Computed values

ZrNbMn2 [P4/mmm, #123]; r2SCAN+rVV10 (remark: other calculations of this phase find no net moment); net magnetic moment 0.55 μB per formula unit
boron oxyfluoride [P3m1, #156]; r2SCAN+rVV10; net magnetic moment 0.00 μB per formula unit
Ga2Ge3Bi5 [Pm, #6]; r2SCAN+rVV10; net magnetic moment 0.00 μB per formula unit
rhodium oxyhydroxide [R3m, #160]; r2SCAN+rVV10; net magnetic moment 0.00 μB per formula unit
Pd7Al8 [Pm-3m, #221]; r2SCAN; net magnetic moment 0.00 μB per formula unit
SrTlGe [P3m1]; r2SCAN; net magnetic moment 0.00 μB per formula unit
LaAuSn [P6_3mc, #186]; r2SCAN; net magnetic moment 0.00 μB per formula unit
ThTa2O7 [C2/m, #12]; r2SCAN; net magnetic moment 0.00 μB per formula unit
Sc2InC [P63/mmc]; r2SCAN; net magnetic moment 0.00 μB per formula unit
K2MnSe3 [C2/c, #15]; r2SCAN+rVV10; net magnetic moment 3.0 μB per formula unit
cuprous ferrite [C2/m, #12]; MS2; net magnetic moment 0.00 μB per formula unit
Cu2RuO6 [Pbcn]; r2SCAN; net magnetic moment 0.00 μB per formula unit
Ba5Mn5O13 [P4/m]; HSE06 (remark: another spin order may be lower); net magnetic moment 19.00 μB per formula unit
ReFe4 [I4/mmm, #139]; PBEsol; net magnetic moment 8.80 μB per formula unit
L10 FeAu; r2SCAN; net magnetic moment 3.1 μB per formula unit
CuHg2BSe4 [I-4, #82]; r2SCAN+rVV10; net magnetic moment 0.00 μB per formula unit
Rb2NaIn3Te6 [Ibam]; r2SCAN+rVV10; net magnetic moment 0.00 μB per formula unit
O3-sodium cobalt oxide; r2SCAN; net magnetic moment 0.00 μB per formula unit
Ru2VCr2N5 [R3m, #160]; mBEEF (remark: doubtful; another spin order may be lower); net magnetic moment 5.74 μB per formula unit
H4Si3O4 [I-42d]; r2SCAN+D4; net magnetic moment 0.00 μB per formula unit
K2TeS2 [Imm2, #44]; r2SCAN; net magnetic moment 0.00 μB per formula unit
VSn4S6Se4 [P3m1, #156]; optB88-vdW (remark: another spin order may be lower); net magnetic moment 1.05 μB per formula unit
C14H12ClCoN11 [P21]; r2SCAN+rVV10; net magnetic moment 0.00 μB per formula unit
Hf2CdC [P6_3/mmc, #194]; r2SCAN; net magnetic moment 0.00 μB per formula unit